Calculated properties

Q: What does PBEsol+DMFT at 600 K, paramagnetic give for CrK2S2 (Ibam) (double counting: following, kelvin: 600)?
A: The gap of the paramagnet by DMFT is 0.0 eV, the paramagnet's largest lasting local moment along one axis by DMFT is 3.8 μB and the largest instantaneous local moment along one axis by DMFT is 3.94 μB.

Task: estimate the r²SCAN result for AlGe2Y2 (Immm).
Answer: spin polarisation of the current, negative for the minority spin 0.0 %, lowest plasma frequency of any direction 3.21 eV, highest plasma frequency of any direction 5.57 eV, resistivity times mean free path 15.9 10⁻¹⁶ Ω m², resistivity times mean free path, along the best axis 10.7 10⁻¹⁶ Ω m² and resistivity times mean free path, along the worst axis 24.3 10⁻¹⁶ Ω m²

Q: What does r²SCAN give for rhombohedral GeSe (R3m)?
A: The density-of-states mass of the electrons is 0.80 mₑ, the electron mass in the lightest direction is 0.16 mₑ, the electron mass in the heaviest direction is 0.32 mₑ, the electrons' distance to the next band at their edge is 0.64 eV, the density-of-states mass of the holes is 0.35 mₑ and the hole mass in the lightest direction is 0.09 mₑ.

Q: What does r²SCAN give for PdRa5Tl2 (Fmmm)?
A: The magnetic moment is 0.12 μB per atom.

Task: estimate the r²SCAN result for La2AcIn (P4/mmm).
Answer: logarithmic mean energy of the phonons that couple in r2SCAN 6.2 meV, London penetration depth without defects in r2SCAN 93 nm, coherence length without defects in r2SCAN 7 nm, spread of the superconducting gap over the Fermi surface in r2SCAN 19 % and product of λ and the phonons' mean square energy in r2SCAN 116 meV²

Q: What does PBEsol with the coupling to phonons give for BBeZr (P-6m2)?
A: The Sommerfeld coefficient γ is 3.63 mJ/(mol K²).

Task: estimate the r2SCAN+rVV10 result for CsMnScSe3 (Cmcm).
Answer: density 4.65 g/cm³, energy above competing phases 10 meV/atom and cohesive energy 4.35 eV/atom

Task: estimate the TASK result for CsPb2BrF4 (P4/mmm).
Answer: computed excess of the least direct gap over the band gap in TASK 0.32 eV

Task: estimate the r2SCAN+rVV10 result for Na2PdF4 (P4/mmm).
Answer: density 4.03 g/cm³, energy above competing phases 74 meV/atom and cohesive energy 3.74 eV/atom

Q: What does Boltzmann equation in r2SCAN give for Li4WO5 (P-1) (temperature: 300)?
A: The mean lattice thermal conductivity in r2SCAN at 300 K is 2.3 W/(m K), the lattice thermal conductivity in its worst direction at 300 K by the Boltzmann equation in r2SCAN is 1.99 W/(m K), the ratio of the best direction's lattice thermal conductivity to the worst's at 300 K by the Boltzmann equation in r2SCAN is 1.41, the mean width of the phonons, as a share of their frequency, at 300 K by the Boltzmann equation in r2SCAN is 6.5 % and the share of the lattice thermal conductivity that is tunnelling between modes at 300 K by the Boltzmann equation in r2SCAN is 29 %.

Q: What does rigid-ion Morse (force field) give for MgO2Zn (P3m1) ((0001) biaxial strain, ε = -1%)?
A: The energy relative to the unstrained cell is 1.180 meV/atom and the mean in-plane stress, positive in tension is -1.650 GPa.

Task: estimate the r²SCAN result for C2NbTa (R-3m).
Answer: logarithmic mean energy of the phonons that couple in r2SCAN 22.9 meV, London penetration depth without defects in r2SCAN 38 nm, coherence length without defects in r2SCAN 45 nm, spread of the superconducting gap over the Fermi surface in r2SCAN 28 % and product of λ and the phonons' mean square energy in r2SCAN 1257 meV²